half-Heusler NiSbSc (#216) / the RPA on a second structure type (on r2SCAN's orbitals) / relative energy of the PbFCl-type form by the RPA 162 meV per atom / absolute RPA energy difference from the PbFCl-type form 162 meV per atom